First-principles data

With r2SCAN+rVV10, we obtain for the (332) surface of Ag3Ge2Si3P6 (I-43m) (remark: may be polar) a surface energy σ of 1.2 J m⁻².
Calculations on the (11-20) surface plane of RbCaCO$_{3}$F (#187) (5.1 Å film) with DFT-PBEsol yield a surface energy σ of 0.4 J m⁻².
With r2SCAN+rVV10, we obtain for the (100) surface plane of tin telluride (SnTe) (#62) (Sn termination above Te) a surface energy σ of 0.2 J m⁻².
Calculations on the (100) surface of IrB (Cmcm) (4.0 Å film) with DFT (LDA) (remark: doubtful: it includes the strain energy of another functional's geometry) yield a surface energy σ of 3.0 J m⁻².
With DFT (r2SCAN), we obtain for the (12-38) surface plane of Sc$_{2}$HfTaRu$_{4}$ intermetallic (#166) a surface energy σ of 2.7 J m⁻².
Calculations on the (001) surface plane of Ti$_{8}$MnPd$_{3}$In$_{4}$ intermetallic (#123) with DFT (r2SCAN) yield a surface energy σ of 1.3 J m⁻².
Calculations on the (0001) surface of SrBi2Te4 (R-3m) with r2SCAN+rVV10 yield a surface energy σ of 0.1 J m⁻².
With DFT (r2SCAN), we obtain for the (102) surface plane of strontium gehlenite (Sr$_{2}$Al$_{2}$SiO$_{7}$) a surface energy σ of 1.2 J m⁻².
Calculations on the (11-22) surface plane of zirconium cobalt germanide (ZrCo$_{6}$Ge$_{6}$) (#191) (no spin) with DFT (r2SCAN) yield a surface energy σ of 1.7 J m⁻².
Calculations on the (001) surface plane of calcium copper silicide (Ca$_{2}$Cu$_{2}$Si) (#71) with DFT (r2SCAN) yield a surface energy σ of 0.7 J m⁻².
Calculations on the (310) surface of PdScTe (F-43m) with DFT (r2SCAN) yield a surface energy σ of 0.3 J m⁻².
With DFT (r2SCAN), we obtain for the (100) surface plane of FeNi$_{2}$Pt$_{2}$ intermetallic (#83) a surface energy σ of 2.2 J m⁻².